DFT results

Q: What does DFT (r2SCAN) give for Rh3F4 in R-3, #148?
A: The theoretical density is 6.60 g/cm³, the formation energy ΔEcp relative to the most competing phases is 381 meV/atom and the E_coh is 3.83 eV per atom.